Ti2V2C3 (R-3m, no. 166) by DFT (r2SCAN) → unit-cell volume (hexagonal axes) 219.9 Å³, number of formula units Z 3
Si7C (I-42m, no. 121) by GFN1-xTB (tight binding) → cell volume V (16 atoms) 299.6 Å³, volume per atom 18.73 Å³
Rb2Au6SnPb (R3m, no. 160) by DFT-PBEsol → volume of the unit cell (hexagonal axes) 847.8 Å³, number of formula units Z 3
BaSrAg2Ge6 (Amm2, no. 38) by PET-OMAD-S (machine-learned potential) → unit cell volume (20 atoms) 438.2 Å³, volume per atom 21.91 Å³